Within DFT-HSE06, Mo2Ta5 [R-3m, #166] is found to have a computed band gap of 0.00 eV. Within DFT-HSE06, AlMoW4 [P4/mmm, #123] is found to have a lowest q = 0 optical phonon frequency ν_opt (minus sign if imaginary) of 71.10 1/cm. Ga4MgY5 [P4/mmm, #123] was studied in DFT-r2SCAN, where its product of resistivity and electron mean free path along the least favourable axis equals 40.2 ×10⁻¹⁶ Ω m². PdCo4Ni [P3m1, #156] was studied in DFT-r2SCAN, where its magnetization M equals 1.41 μ_B/atom. Ni2PrSb2 [P4/nmm, #129] was studied in DFT-r2SCAN, where its average Pr Bader charge equals 1.56 e, its average Ni Bader charge equals -0.42 e and its average Sb Bader charge equals -0.36 e. Within DFT-r2SCAN, K3Na(SO4)2 [P-3m1] is found to have a B_0 of 38 GPa. Pt4RhFe5 [Pmmm, #47] was studied in DFT-r2SCAN, where its electric field gradient V_zz at Rh equals 1.89 ×10²¹ V/m² and its asymmetry parameter of the electric field gradient at Rh equals 0.78. Within r²SCAN+rVV10 shifted to the HSE06 gap, C10H8O4 [P-1, #2] is found to have a long-wavelength limit of the optical refractive index n_∞ of 1.86, an optical dielectric constant of 3.45, a real refractive index (589 nm) of 1.96, a long-wavelength birefringence of 0.641, a birefringence value (Δn) at λ = 589 nm of 0.805 and an Abbe's number of 10.